Computed values

Formula; Space group; Case; Method; Remark; Result
Tl₆MgBr₈; Fm-3m; -; hybrid DFT (HSE06); -; "computed least direct gap 3.01 eV; computed band gap with spin-orbit coupling 2.75 eV; computed least direct gap with spin-orbit coupling 2.75 eV"
Sr2Ti6O11N2; Cm; electrons; r²SCAN + spin-orbit coupling; -; "Seebeck coefficient at 300 K (doping 1e+18 per cm³) -686 μV/K; Seebeck coefficient at 300 K (doping 1e+19 per cm³) -487 μV/K; Seebeck coefficient at 300 K (doping 1e+20 per cm³) -287 μV/K; Seebeck coefficient at 300 K (doping 1e+21 per cm³) -75 μV/K"
K₃NaSi₄; P2₁/c; -; hybrid DFT (HSE06); -; computed band gap 1.74 eV
NbSnS₃Se; P3m1; -; PBEsol+DMFT; -; "largest lasting moment of a d shell in the paramagnet 0.211 μB; largest instantaneous moment of a d shell 1.699 μB; mass enhancement of the quasiparticles 1.164"
Cs₅BiMo₄O₁₆; C2/c; V_{Cs} defect, 8f site at (0.12, 0.19, 0.95), most favorable growth conditions for the defect; r²SCAN with HSE06 band edges; -; formation energy with Fermi level in mid gap 0.11 eV
Fm-3m CaF2(111) on P63mc CdBr2(0001) [4H polytype]; -; -; r²SCAN+rVV10 with HSE06 band edges; -; "valence offset (film less substrate) -1.29 eV; conduction offset (film less substrate) 4.31 eV"
SrMnNiSi2; C2; -; DFT-PBEsol; -; "density 5.214 g/cm³; mean distance to the nearest neighbour 2.464 Å; lattice constant a 5.668 Å; lattice constant b 16.70 Å; lattice constant c 5.908 Å; β of the conventional cell 118.4 °"
K₂CdP₂O₇; C2/c; n-type carriers; r²SCAN + spin-orbit coupling; -; "Seebeck coefficient at 600 K (doping 1e+18 per cm³) -500 μV/K; Seebeck coefficient at 600 K (doping 1e+19 per cm³) -304 μV/K; Seebeck coefficient at 600 K (doping 1e+20 per cm³) -129 μV/K"
D03 Fe₃Co; Fm-3m; (331) facet; DFT (r2SCAN); -; work function 4.41 eV
LiCo(PO4)F; P-1; -; hybrid DFT (HSE06); -; computed band gap 2.88 eV
NaInCl₂F₂; P2/c; -; DFT (r2SCAN); -; "energy above hull 43 meV/atom; cohesive energy 3.53 eV/atom; density 3.54 g/cm³"
TaSiAs; P4/nmm; -; DFT (r2SCAN); -; "electron phonon coupling lambda 0.28; three lowest branches share of lambda 27 %; superconducting temperature 0.00 K; superconducting temperature anisotropic 0.00 K; Sommerfeld coefficient with phonon enhancement 2.1 mJ/(K² mol of formula units); states of both spins at Fermi level 0.23 per eV per atom"
CsErSiS₄; P2₁2₁2₁; -; r²SCAN+rVV10; -; "highest mode slope 7.8 cm-1/GPa; highest mode Gruneisen parameter 0.40; least Gruneisen parameter of modes from 50 cm-1 0.2; bulk modulus 29 GPa"
Cd₂(AsO₄)F; C2/c; -; DFT (r2SCAN); -; "elastic constant (C44) 33.4 GPa; elastic constant (C55) 34.7 GPa; elastic constant (C66) 24.1 GPa; elastic constant (C15) -6.8 GPa; elastic constant (C25) -3.1 GPa; elastic constant (C35) 9.9 GPa"
barium zinc fluoride; Cmc2₁; -; SCAN; -; bulk modulus 63 GPa
platinum tetrafluoride; Fdd2; n-type carriers; HSE06 + spin-orbit coupling; The electrons are so heavy that they may hop rather than move in bands, which the calculation assumes; "Seebeck coefficient at 300 K (doping 1e+18 per cm³) -789 μV/K; Seebeck coefficient at 300 K (doping 1e+19 per cm³) -591 μV/K; Seebeck coefficient at 300 K (doping 1e+20 per cm³) -393 μV/K; Seebeck coefficient at 300 K (doping 1e+21 per cm³) -197 μV/K"
CdZn₅S₄Se₂; Pm; V_{Zn} (q = 0) defect (site 3 of 5), supercell size: 24 atoms; DFT (r2SCAN); -; "mean outward shift of the defect site's first shell of neighbours -0.010 Å; largest shift of a host atom 0.079 Å"
C₇H₆NNaO₃S₂; P2₁2₁2₁; (012) facet, top layer H, then H, H and NaHOS; r²SCAN+rVV10; -; outer atoms move out from slab middle (H) -0.26 Å
YPS4; P-1; -; r²SCAN+rVV10 and r²SCAN; -; "electron Frohlich coupling 1.55; electron polaron binding 52 meV; electron polaron mass 1.2 m_e; hole Frohlich coupling 1.89; hole polaron binding 65 meV; hole polaron mass 2.0 m_e"
Y₃AgO₆; P-1; hole transport; HSE06 + spin-orbit coupling; -; "Seebeck coefficient at 300 K (doping 1e+18 per cm³) 706 μV/K; Seebeck coefficient at 300 K (doping 1e+19 per cm³) 508 μV/K; Seebeck coefficient at 300 K (doping 1e+20 per cm³) 309 μV/K; Seebeck coefficient at 300 K (doping 1e+21 per cm³) 106 μV/K"
Ca₆InO₈; Fm-3m; -; r²SCAN+rVV10; the magnetic order is undecided; "largest atomic moment 0.16 μB; magnetisation 0.05 T; size of the spin polarisation at Fermi level 100 %; lead of parallel spins over the best other order 4 meV per magnetic atom"
ErAl; Pbcm; -; DFT (r2SCAN); -; energy of formation -0.48 eV/atom
Zr₂Zn₃Al; Fmmm; -; DFT (r2SCAN); -; mean interband ε2 from 800 to 2500 nm 24
Fe₄Al₁₃; C2/m; -; DFT (r2SCAN); -; "electrons per atom (filled shells, Fe 3d) 7.2; band centre from the Fermi level (filled shells, Fe 3d) -1.68 eV; electrons per atom (filled shells, Al 3p) 2.2; band centre from the Fermi level (filled shells, Al 3p) -4.12 eV"